DFT results

## stannite Cu2CdSiTe4
DFT-HSE06 results
cell volume V: 452.3 Å³
number of atoms in the cell: 16

## NaNO3 in P63/mmc
DFT-r2SCAN results
cell volume V: 148.1 Å³
number of formula units Z: 2

## tetragonal ordered Mg0.6Zn0.4Te in I-4m2
PET-MAD-S 1.6 (machine-learned potential) results
cell volume V (20 atoms): 630.5 Å³

## monoclinic GaZrO4 in P21/c
DFT-r2SCAN results
cell volume V (24 atoms): 289.7 Å³

## Ti2IrRhSb2 in P-4m2
DFT-PBEsol results
cell volume V (6 atoms): 112.8 Å³
volume per atom: 18.79 Å³

## monoclinic HfTiMo2 in P2/m
DFT-r2SCAN results
cell volume V: 68.00 Å³
number of formula units Z: 1
volume per atom: 17.00 Å³

## UAs2 in P4/nmm
revPBE results
cell volume V: 129.2 Å³
number of atoms in the cell: 6

## trigonal CsK2ScP2O8 in P-3m1
HSEsol results
cell volume V (Z = 1): 201.6 Å³

## orthorhombic Nb2Ni in Fmmm
DFT-r2SCAN results
cell volume V: 184.6 Å³
number of atoms in the cell: 12

## γ′-Ni3Al in Pm-3m
PBEsol, at 300 K with vibrations, on the crystal relaxed again in that results
cell volume V (4 atoms): 44.12 Å³

## monoclinic ordered Zr1.5Ti0.5MoN3 in C2/m
DFT-r2SCAN results
cell volume V: 271.2 Å³
number of atoms in the cell: 24

## monoclinic BaCO3 in P21/m
PET-OMat-S+D3(BJ) (machine-learned potential) results
cell volume V: 159.6 Å³
number of atoms in the cell: 10

## tetragonal ordered Ga0.5Al0.5N in I-42d
DFT-PBEsol results
cell volume V (16 atoms): 174.6 Å³

## cubic AuAgMg2 in Fm-3m
MACE-MPA-0 (machine-learned potential) results
cell volume V: 289.7 Å³
number of formula units Z: 4

## monoclinic Na3LaAc2Te6 in C2/m
DFT-PBEsol results
cell volume V: 837.7 Å³
number of atoms in the cell: 24

## C15 ZrCr2 in Fd-3m
DFT-r2SCAN results
cell volume V (Z = 8): 356.8 Å³
volume per atom: 14.87 Å³